{"formula": "AgInTeS", "sg": "Cc, no. 9", "xc": "GW (G₀W₀@r²SCAN)", "Z(VBM)": 0.75, "Z_CBM": 0.78}
{"formula": "YAg2O4", "sg": "C2/c, no. 15", "xc": "GW (G₀W₀@r²SCAN)", "Z(VBM)": 0.68, "Z_CBM": 0.69}
{"formula": "La3GaO6", "sg": "Cmc21, no. 36", "xc": "GW (G₀W₀@r²SCAN)", "Z(VBM)": 0.77, "Z_CBM": 0.83}
{"formula": "Cu3Mg2SbO6", "sg": "R-3c", "xc": "GW (G₀W₀@r²SCAN)", "Z(VBM)": 0.69, "Z_CBM": 0.76}